Calculated properties

When Pm2P3N7 [C2/c] is calculated with DFT-r2SCAN, the hole mass (at 6° from [10−1]) is 1.4 m_e, the hole mass (at 6° from [101]) is 1.9 m_e and the hole mass (along b) is 3.1 m_e.
We ran r²SCAN with HSE06 band edges on interstitial Ga (Gaᵢ) in GaAl₃O₆ [P1̄] (remark: further charges may be stable) and found that its zero phonon line (hole capture at charge +1) is 3.55 eV, its relaxation energy (hole capture at charge +1) is 1.55 eV, its emission peak if radiative (hole capture at charge +1) is 2.00 eV and its emission width at 300 K (hole capture at charge +1) is 0.85 eV.
When conduction-band electrons in wurtzite MgSe is calculated with r²SCAN+SOC, the highest power factor over relaxation time (300 K) is 1.9 ×10¹⁰ W/(m K² s), the highest power factor over relaxation time (600 K) is 5.3 ×10¹⁰ W/(m K² s) and the highest power factor over relaxation time (900 K) is 9.4 ×10¹⁰ W/(m K² s).
When TiNbN₂ [P4/mmm] is calculated with DFT-r2SCAN, the interband ε2 (3 eV) is 2.2 and the interband ε2 (5 eV) is 5.8.